cubic AgRu (space group Pm3̄m)
functional: PBEsol+DMFT
linear specific heat coefficient γ: 10.352 mJ/(mol K²)

trigonal SnTe₄Ti (space group P3m1)
functional: PBEsol+DMFT
linear specific heat coefficient γ: 6.588 mJ/(mol K²)

orthorhombic Cr₂Rh₃Ru₃Zn₄ (space group Pmmm)
functional: PBEsol+DMFT
linear specific heat coefficient γ: 50.33 mJ/(mol K²)

orthorhombic CoTa₃ (space group Cmcm)
functional: PBEsol+DMFT
linear specific heat coefficient γ: 14.284 mJ/(mol K²)

cubic GaRhRuZr (space group F4̄3m)
functional: PBEsol+DMFT
linear specific heat coefficient γ: 0.872 mJ/(mol K²)

(112̄0)-oriented trigonal AuNiSbSn surface (space group P3m1), 6.2-Å-thick slab
functional: PBEsol+DMFT
linear specific heat coefficient γ: 6.348 mJ/(mol K²)

tetragonal CaNiSi₂Zn (space group I4̄m2)
functional: PBEsol+DMFT
linear specific heat coefficient γ: 4.685 mJ/(mol K²)

cubic La₃RuSn (space group Pm3̄m)
functional: PBEsol+DMFT
linear specific heat coefficient γ: 7.180 mJ/(mol K²)